Calculated properties

## HoZnIn (space group P63/mmc)
DFT-r2SCAN results
hull distance: 0.0 meV/atom
DOS at EF: 0.58 per eV per atom
band-structure Sommerfeld coefficient γ_band: 4.11 mJ/(mol K²)
crystal density: 8.64 g cm⁻³

## monoclinic NiPS (space group P2_1/c)
DFT-r2SCAN results
hull distance: 35 meV/atom
crystal binding energy relative to isolated atoms: 4.08 eV atom⁻¹
DOS at EF: 0.42 per eV per atom
band-structure Sommerfeld coefficient γ_band: 2.94 mJ/(mol K²)
crystal density: 4.61 g cm⁻³

## orthorhombic BaMg4Pd (space group Pmma)
DFT-r2SCAN results
hull distance: 4 meV/atom
crystal binding energy relative to isolated atoms: 2.47 eV atom⁻¹
DOS at EF: 0.55 per eV per atom
band-structure Sommerfeld coefficient γ_band: 7.80 mJ/(mol K²)
crystal density: 3.56 g cm⁻³

## AgAu8Ga6 (space group R-3)
DFT-r2SCAN results
hull distance: 43 meV/atom
crystal binding energy relative to isolated atoms: 3.30 eV atom⁻¹
DOS at EF: 0.27 per eV per atom
band-structure Sommerfeld coefficient γ_band: 9.4 mJ/(mol K²)
crystal density: 12.42 g cm⁻³
formation energy with SOC: -0.158 eV atom⁻¹

## orthorhombic MnFe6Ge6 (space group Immm)
DFT-r2SCAN results
hull distance: 37 meV/atom
crystal binding energy relative to isolated atoms: 4.23 eV atom⁻¹
DOS at EF: 0.40 per eV per atom
band-structure Sommerfeld coefficient γ_band: 12.2 mJ/(mol K²)
crystal density: 7.74 g cm⁻³

## hexagonal Ni6Si2B (space group P-62m)
DFT-r2SCAN results
hull distance: 0.0 meV/atom
crystal binding energy relative to isolated atoms: 5.29 eV atom⁻¹
DOS at EF: 0.41 per eV per atom
band-structure Sommerfeld coefficient γ_band: 8.73 mJ/(mol K²)
crystal density: 7.73 g cm⁻³

## half-Heusler LuPdBi
DFT-r2SCAN results
hull distance: 0.0 meV/atom
crystal binding energy relative to isolated atoms: 4.53 eV atom⁻¹
DOS at EF: 0.013 per eV per atom
band-structure Sommerfeld coefficient γ_band: 0.09 mJ/(mol K²)
crystal density: 11.3 g cm⁻³
formation energy with SOC: -0.919 eV atom⁻¹

## orthorhombic La2Ge9 (space group Pmmn)
DFT-r2SCAN results
hull distance: 73 meV/atom
crystal binding energy relative to isolated atoms: 4.23 eV atom⁻¹
DOS at EF: 0.30 per eV per atom
band-structure Sommerfeld coefficient γ_band: 7.8 mJ/(mol K²)
crystal density: 6.28 g cm⁻³

## orthorhombic Zr2NiAu (space group Amm2)
DFT-r2SCAN results
hull distance: 63 meV/atom
crystal binding energy relative to isolated atoms: 5.33 eV atom⁻¹
DOS at EF: 0.82 per eV per atom
band-structure Sommerfeld coefficient γ_band: 7.72 mJ/(mol K²)
crystal density: 9.76 g cm⁻³
formation energy with SOC: -0.500 eV atom⁻¹

## Y6ScIn3 (space group P21/m)
DFT-r2SCAN results
hull distance: 76 meV/atom
crystal binding energy relative to isolated atoms: 3.97 eV atom⁻¹
DOS at EF: 0.62 per eV per atom
band-structure Sommerfeld coefficient γ_band: 14.5 mJ/(mol K²)
crystal density: 5.35 g cm⁻³

## tetragonal Au2RhIn (space group P4/mmm)
DFT-r2SCAN results
hull distance: 17 meV/atom
crystal binding energy relative to isolated atoms: 3.91 eV atom⁻¹
DOS at EF: 0.23 per eV per atom
band-structure Sommerfeld coefficient γ_band: 2.12 mJ/(mol K²)
crystal density: 14.92 g cm⁻³
formation energy with SOC: -0.252 eV atom⁻¹

## tetragonal La5Co2Ge (space group I4/mcm)
DFT-r2SCAN results
hull distance: 81 meV/atom
crystal binding energy relative to isolated atoms: 4.38 eV atom⁻¹
DOS at EF: 0.66 per eV per atom
band-structure Sommerfeld coefficient γ_band: 12.40 mJ/(mol K²)
crystal density: 6.93 g cm⁻³